CN₂Ti₃ (space group I4/mmm) by PBEsol+DMFT -> Sommerfeld coefficient 5.544 mJ/(mol K²)
La₄S₂SbSn (space group P2/m) by r2SCAN+rVV10 -> hull distance 57 meV per atom, E_coh per atom 5.46 eV atom⁻¹, DOS at EF 0.34 per eV per atom, bare Sommerfeld coefficient 6.40 mJ/(mol K²), ρ 5.92 g/cc, formation energy per atom including spin-orbit coupling -1.795 eV atom⁻¹
Ag₃PdSn₄Sr₂ (space group P-4m2) by r²SCAN -> hull distance 38 meV per atom, E_coh per atom 3.37 eV atom⁻¹, DOS at EF 0.45 per eV per atom, bare Sommerfeld coefficient 10.6 mJ/(mol K²), ρ 7.17 g/cc, formation energy per atom including spin-orbit coupling -0.438 eV atom⁻¹
Al₄CrFe₅ (space group P4/mmm), under uniaxial strain of +2.25% in the [001] direction, other dimensions fixed by PBEsol+DMFT -> Sommerfeld coefficient 49.41 mJ/(mol K²)
CoHfRuZr (space group F-43m) by PBEsol+DMFT -> Sommerfeld coefficient 17.156 mJ/(mol K²)
As₂La₆P₃Se (space group C2/m) by r2SCAN+rVV10 -> hull distance 4 meV per atom, E_coh per atom 5.68 eV atom⁻¹, DOS at EF 0.20 per eV per atom, bare Sommerfeld coefficient 5.8 mJ/(mol K²), ρ 5.65 g/cc
AgBeCdInTe₄ (space group Pc) by a learned potential, harmonic, on a structure that the potential relaxed and DFT didn't -> MLIP ratio of the top to the bottom of the first phonon gap (1 if gapless) 2.2, zero-point vibrational energy (ZPVE) from a machine-learning interatomic potential 27.5 meV per atom, vibrational entropy at 298 K from a machine-learning potential 330.4 J/(mol K)
BiP₄Y₆ (space group Cmcm) by r2SCAN+rVV10 -> hull distance 0.0 meV per atom, E_coh per atom 5.51 eV atom⁻¹, DOS at EF 0.35 per eV per atom, bare Sommerfeld coefficient 9.1 mJ/(mol K²), ρ 5.25 g/cc, formation energy per atom including spin-orbit coupling -1.614 eV atom⁻¹
Ge₄La₂Pt₃Ru (space group P-4m2) by r²SCAN -> hull distance 0.0 meV per atom, E_coh per atom 5.65 eV atom⁻¹, DOS at EF 0.36 per eV per atom, bare Sommerfeld coefficient 8.5 mJ/(mol K²), ρ 10.9 g/cc, formation energy per atom including spin-orbit coupling -0.969 eV atom⁻¹
GaIn₂Mg (space group P4/mmm) by r²SCAN -> hull distance 74 meV per atom, E_coh per atom 2.37 eV atom⁻¹, DOS at EF 0.33 per eV per atom, bare Sommerfeld coefficient 3.12 mJ/(mol K²), ρ 6.04 g/cc
CoLa₄ (space group I4₁/amd) by r²SCAN -> hull distance 0.0 meV per atom, E_coh per atom 4.14 eV atom⁻¹, DOS at EF 1.18 per eV per atom, bare Sommerfeld coefficient 13.90 mJ/(mol K²), ρ 6.20 g/cc
AgGa₅Mg₄ (space group P4/mmm) by r²SCAN -> hull distance 77 meV per atom, E_coh per atom 2.48 eV atom⁻¹, DOS at EF 0.31 per eV per atom, bare Sommerfeld coefficient 7.4 mJ/(mol K²), ρ 5.11 g/cc
Au₄MnZn₃ (space group P4/mmm) by r²SCAN -> hull distance 11 meV per atom, E_coh per atom 2.92 eV atom⁻¹, DOS at EF 0.29 per eV per atom, bare Sommerfeld coefficient 5.36 mJ/(mol K²), ρ 13.61 g/cc, formation energy per atom including spin-orbit coupling -0.258 eV atom⁻¹
LuCo (space group Cmcm) by PBEsol+DMFT -> Sommerfeld coefficient 5.548 mJ/(mol K²)
Ag₃F₃O₃Se (space group R3) by r²SCAN -> constant-volume heat capacity (Cv, 50 K) 78 J/(mol K), constant-volume heat capacity (Cv, 100 K) 133 J/(mol K), constant-volume heat capacity (Cv, 200 K) 190 J/(mol K), constant-volume heat capacity (Cv, 298 K) 215 J/(mol K), constant-volume heat capacity (Cv, 600 K) 239 J/(mol K), constant-volume heat capacity (Cv, 1000 K) 245 J/(mol K)
SrAlF6 (space group Fm-3m) by r²SCAN -> hull distance 168 meV per atom, E_coh per atom 4.72 eV atom⁻¹, DOS at EF 1.35 per eV per atom, bare Sommerfeld coefficient 25.52 mJ/(mol K²), ρ 2.55 g/cc
MnVF4 (space group P21/c) by r2SCAN+U -> constant-volume heat capacity (Cv, 50 K) 22.8 J/(mol K), constant-volume heat capacity (Cv, 100 K) 61.8 J/(mol K), constant-volume heat capacity (Cv, 200 K) 109.8 J/(mol K), constant-volume heat capacity (Cv, 298 K) 128.4 J/(mol K), constant-volume heat capacity (Cv, 600 K) 144.0 J/(mol K), constant-volume heat capacity (Cv, 1000 K) 147.6 J/(mol K)
CuO₁₀Si₄Sr (space group P4/ncc) by r²SCAN -> vibrational entropy at 50 K 24 J/(mol K), vibrational entropy at 100 K 75 J/(mol K), vibrational entropy at 200 K 181 J/(mol K), vibrational entropy at 298 K 274 J/(mol K), vibrational entropy at 600 K 486 J/(mol K), vibrational entropy at 1000 K 672 J/(mol K)
HoNiGe3 (space group Cmmm) by r²SCAN -> hull distance 0.0 meV per atom, DOS at EF 0.25 per eV per atom, bare Sommerfeld coefficient 2.90 mJ/(mol K²), ρ 8.32 g/cc
TaTe₅ (space group Cmcm) by r2SCAN+rVV10 -> hull distance 67 meV per atom, E_coh per atom 3.66 eV atom⁻¹, DOS at EF 0.47 per eV per atom, bare Sommerfeld coefficient 6.72 mJ/(mol K²), ρ 7.19 g/cc, formation energy per atom including spin-orbit coupling -0.175 eV atom⁻¹
Co4Ni2Pd3 (space group C2/m) by r²SCAN -> hull distance 70 meV per atom, E_coh per atom 4.46 eV atom⁻¹, DOS at EF 0.71 per eV per atom, bare Sommerfeld coefficient 15.12 mJ/(mol K²), ρ 10.12 g/cc
(11-20) AgNiPt₂ surface (space group R-3m), film thickness 4.1 Å by PBEsol+DMFT -> Sommerfeld coefficient 78.12 mJ/(mol K²)
As₄CdIn₂Sn (space group I-42m) by r2SCAN+rVV10 -> constant-volume heat capacity (Cv, 50 K) 76.0 J/(mol K), constant-volume heat capacity (Cv, 100 K) 137.6 J/(mol K), constant-volume heat capacity (Cv, 200 K) 179.2 J/(mol K), constant-volume heat capacity (Cv, 298 K) 189.6 J/(mol K), constant-volume heat capacity (Cv, 600 K) 196.8 J/(mol K), constant-volume heat capacity (Cv, 1000 K) 198.4 J/(mol K)
IrO₆RhSr₂ (space group C2/m) by r²SCAN -> hull distance 0.0 meV per atom, E_coh per atom 5.18 eV atom⁻¹, DOS at EF 0.21 per eV per atom, bare Sommerfeld coefficient 4.9 mJ/(mol K²), ρ 7.70 g/cc, formation energy per atom including spin-orbit coupling -1.869 eV atom⁻¹